When TaVRu2 (I4/mmm) is calculated with DFT (PBEsol), the maximum local magnetic moment is 0.34 μ_B, the μ0M is 0.00 T, the magnitude of the spin polarisation of the Fermi-level density of states is 0.00 % and the energy advantage of parallel spin alignment over the best alternative arrangement is -23 meV per magnetic atom.
We ran r2SCAN+rVV10 on Mg8MoSn7Sb15I (P1) and found that its maximum local magnetic moment is 2.11 μ_B, its μ0M is 0.00 T and its energy advantage of parallel spin alignment over the best alternative arrangement is -1 meV per magnetic atom.